crystal	space group	theory	remark	result
LiLaAlGe₂	P3m1, no. 156	r2SCAN	-	cell volume 113.9 Å³; number of atoms in the cell 5
Ba₂PuRuO₆	Fm-3m, no. 225	r2SCAN	-	cell volume (Z = 4) 584.0 Å³; volume per atom 14.60 Å³
Mg₂Y₃Li	P4/mmm, no. 123	MACE-MPA-0 (machine-learned potential)	-	cell volume 162.0 Å³; number of atoms in the cell 6
Mg₄SeTe₃	I-42m, no. 121	PET-OMat-S+D3(BJ) (machine-learned potential)	-	cell volume (16 atoms) 496.9 Å³
CuPt-ordered AlGaAs₂	-	GFN1-xTB (tight binding)	-	cell volume (hexagonal axes, 12 atoms) 273.8 Å³; volume per atom 22.82 Å³
CsPbInBrCl₅	P1, no. 1	PBEsol	-	cell volume 328.6 Å³; number of formula units Z 1
Ge₂BiSbTe₅	Cm, no. 8	r2SCAN	-	cell volume 588.9 Å³; number of formula units Z 2
CsNa₂P	Pmmn, no. 59	PBEsol	-	cell volume (8 atoms) 248.1 Å³
Mn2In2O7	Fd-3m	r²SCAN+U	-	cell volume (Z = 8) 922.2 Å³
CaCr₂O₄ (calcium chromite)	Cmcm, no. 63	r²SCAN+U	-	cell volume 288.4 Å³; number of atoms in the cell 28
ZrTi₃Ni₈	Immm, no. 71	PET-OMat-S (machine-learned potential)	-	cell volume (24 atoms) 311.0 Å³
Cs₃KH₄S₂Se₂	P1, no. 1	r2SCAN	-	cell volume 371.9 Å³; number of atoms in the cell 12
In₅B₂NSb₆	R3m, no. 160	r2SCAN	-	cell volume (hexagonal axes, Z = 3) 1166 Å³
ScPdGa	P6₃/mmc, no. 194	PBEsol	-	cell volume (6 atoms) 100.1 Å³
CaBeSbH	P3m1	HSEsol	-	cell volume 67.28 Å³; number of atoms in the cell 4
CoPd₂Pt	R3m, no. 160	PET-OMat-S (machine-learned potential)	-	cell volume (hexagonal axes) 173.4 Å³; number of atoms in the cell 12
MgP₂N₄	I-42d, no. 122	r2SCAN	-	cell volume (Z = 4) 268.0 Å³
GaAl₃As₂PSb	Pm, no. 6	LDA	-	cell volume 184.9 Å³; number of formula units Z 1; volume per atom 23.12 Å³
titanium(IV) oxide-II	Pbcn, no. 60	HSE06	-	cell volume 121.3 Å³; number of atoms in the cell 12
Cr₆RuIrN₂	P4/mmm, no. 123	MACE-MPA-0 (machine-learned potential)	-	cell volume 108.1 Å³; number of formula units Z 1
Hf₂SnS₂Se₄	P3m1, no. 156	rev-vdW-DF2	-	cell volume 218.8 Å³; number of formula units Z 1; volume per atom 24.31 Å³
Zn2TiO4	C2/m	HSE06	-	cell volume 162.8 Å³; number of formula units Z 2
scrutinyite-type tin(IV) oxide	-	rigid-ion Morse (force field)	-	cell volume 142.2 Å³; number of formula units Z 4
Sr₃AsN	Pm-3m, no. 221	r²SCAN+rVV10	-	cell volume (Z = 1) 129.9 Å³
KLi₂VO₄	I-42m, no. 121	r²SCAN0	-	cell volume (16 atoms) 196.3 Å³
Sn₃Pb₄Si₃	Imm2, no. 44	PET-OMAD-S (machine-learned potential)	-	cell volume 643.0 Å³; number of formula units Z 2
CaAs	Fm-3m	LDA	-	cell volume 200.2 Å³; number of formula units Z 4
Ni₂GeSi	P2₁, no. 4	PBE	-	cell volume 99.57 Å³; number of atoms in the cell 8; volume per atom 12.45 Å³
C15 ZrFe2	Fd-3m	PBEsol	-	cell volume 332.7 Å³; number of formula units Z 8
HfTi₃Sn₂C₂	P3m1, no. 156	r2SCAN	-	cell volume 124.2 Å³; number of formula units Z 1
CsSnS3	P-1	PBEsol	-	cell volume (Z = 2) 311.2 Å³; volume per atom 31.12 Å³
CoPtAl₂	P3m1, no. 156	EAM (force field)	doubtful: it relaxed to a cell whose proportions differ from the given one's by over 8%	cell volume 175.9 Å³; number of formula units Z 3